Formula  Symmetry  System  Theory  Remark  Result
Cs3ZnH5  I4/mcm  electron self-trapping  DFT-r2SCAN  no self-trapped carrier was found  trapping energy 0.00 eV
K3(HF)2(HSO4)(SO4)  C2  -  DFT-r2SCAN  without LO-TO splitting  highest zone-center phonon 2873 cm-1
V2CrPd  P4/mmm  -  DFT-r2SCAN  -  permittivity at 633 nm (ε1) 4.9; permittivity at 633 nm (ε2) 22
Ba6Au3Sb2As  C2/m  Immm order  HISS  doubtful: the k-points may have missed a band edge, or a crossing of bands  calculated band gap 1.04 eV
AgMnPO4  P-1  -  r2SCAN+U  -  magnetic moment 0.00 μB/atom
Sr2AlBiO6  P21/c  neutral O vacancy (V_O) (site 2 of 3), 40-atom cell  PBEsol+D3  -  calculated gap between filled and empty levels 1.070 eV
C7H8N2O3S  P-1  -  r2SCAN+rVV10  -  nearest neighbours (H–N) 1.02 Å; nearest neighbours (C–H) 1.08 Å; nearest neighbours (C–O) 1.25 Å; nearest neighbours (C–N) 1.34 Å; nearest neighbours (C–C) 1.38 Å; nearest neighbours (O–S) 1.45 Å
Ba2NiSeO6  Fm-3m  -  GAM  not the ground state  density of states within about 0.2 eV of the Fermi level 0.544 states/eV per atom; spin polarisation near the Fermi level -99.23 %; largest spin moment on one atom 1.436 μB
Cs2NaAgF6  Fm-3m  -  DFT-r2SCAN  -  rms displacement along one axis at 298 K (Cs) 0.116 Å; rms displacement along one axis at 298 K (Na) 0.118 Å; rms displacement along one axis at 298 K (Ag) 0.088 Å; rms displacement along one axis at 298 K (F) 0.128 Å
Sc3IrAg  Cmcm  -  DFT-r2SCAN  -  net spin moment (with spin-orbit coupling) 1.22 μB per formula unit
CuTa2Se5  Cmcm  -  r2SCAN+rVV10  -  nearest neighbours (Cu–Se) 2.35 Å; nearest neighbours (Ta–Se) 2.57 Å
LaCo6Sn4  P-6m2  119Sn Mössbauer spectroscopy  DFT-r2SCAN  -  mean isomer shift against CaSnO3 or SnO2 1.73 mm/s
Sc5TiZn6  Cmmm  -  DFT-r2SCAN  -  bulk modulus 85 GPa
LaPrH2Cl4  P-6m2  -  r2SCAN+rVV10 shifted to the HSE06 gap  -  refractive index at 589 nm (across c) 2.03; refractive index at 589 nm (along c) 1.87
Sr2AuBiO6  C2/m  +0.8% biaxial strain in the (010) plane  HISS  -  calculated band gap 3.64 eV
Ti2Co2Ir2ZnIn  P-4m2  -  DFT-r2SCAN  -  states at the Fermi level per eV per atom of its element (Ti 3d) 0.41; states at the Fermi level per eV per atom of its element (Co 3d) 0.25; states at the Fermi level per eV per atom of its element (Ir 5d) 0.23; states at the Fermi level per eV per atom of its element (Zn 3d) 0.011; states at the Fermi level per eV per atom of its element (In 5s) 0.020; states at the Fermi level per eV per atom of its element (In 5p) 0.16